Simulation summary

crystal  symmetry  system  functional  κ$_{L}$ [W/(m·K)]  lattice thermal conductivity κ$_{pure}$ of isotopically pure material [W/(m·K)]  lattice thermal conductivity at a grain size of 100 nm [W/(m·K)]  phonon thermal diffusivity [mm²/s]  constant-volume heat capacity [MJ/(m³ K)]  heat-capacity-weighted anharmonic linewidth-to-frequency ratio in percent
Cu$_{4}$Gd$_{4}$Rb$_{2}$S$_{9}$  C2/m  at 300 K  DFT (r2SCAN)  1.0  1.1  0.84  0.60  1.75  7.5